Simulation summary

- Co4Al3Ge [P4/mmm]: HISS calculated band gap 0.0 eV
- Li2Pb3ZrSe6 [C2/m]: r2SCAN+rVV10 mean Bader basin volume (Li) 4.2 Å³, mean Bader basin volume (Pb) 24.8 Å³, mean Bader basin volume (Zr) 13.9 Å³, mean Bader basin volume (Se) 33.7 Å³
- Mg6InSn2 [Immm]: r2SCAN meta-GGA electrons per atom (filled shells, In 5s) 1.6, band centre from the Fermi level (filled shells, In 5s) -5.62 eV, electrons per atom (filled shells, In 5p) 3.2, band centre from the Fermi level (filled shells, In 5p) -2.88 eV, electrons per atom (filled shells, Sn 5s) 1.8, band centre from the Fermi level (filled shells, Sn 5s) -7.38 eV
- TlHfPS5 [P-1]: r2SCAN+rVV10 electron effective mass 1.10 electron masses
- In2CrF8 [C2/m]: r2SCAN+U electron effective mass 0.52 electron masses
- disilver sulfate (Ag2SO4) [I-42m], negative charge carriers (e⁻): r2SCAN+SOC highest power factor over relaxation time (300 K) 3.0 ×10¹⁰ W/(m K² s), highest power factor over relaxation time (600 K) 8.2 ×10¹⁰ W/(m K² s), highest power factor over relaxation time (900 K) 15 ×10¹⁰ W/(m K² s)
- cadmium monosulfide (CdS) [P6_3mc], substitutional P impurity at the S site (PS), 2b site (1/3, 2/3, 0.96), under the growth conditions most favorable for the defect: r2SCAN+rVV10 with HSE06 band edges formation energy with Fermi level at valence band top (charge +2) 0.78 eV, formation energy with Fermi level at valence band top (charge +1) 0.95 eV, formation energy with Fermi level at valence band top (charge 0) 1.25 eV, formation energy with Fermi level at valence band top (charge -1) 2.28 eV
- YPtGe3 [I4mm]: MS2 (remark: doubtful: it includes the strain energy of another functional's geometry) formation energy -0.7 eV per atom